Calculations on ordered Hf0.5Zr1.5PtN (space group P3m1) with PBEsol yield a unit cell volume (8 atoms) of 122.3 Å³ and a volume per atom of 15.29 Å³.
With MACE-MPA-0 (machine-learned potential), we obtain for Ca4In2Ga2PN3 (space group I4mm) a unit cell volume (24 atoms) of 464.1 Å³.
With PET-OMat-S (machine-learned potential), we obtain for trirutile Ta2VO6 a unit cell volume (Z = 2) of 216.6 Å³.
Calculations on RbKNaAs (space group P63mc) with BLYP yield a unit cell volume of 301.6 Å³ and a number of formula units Z of 2.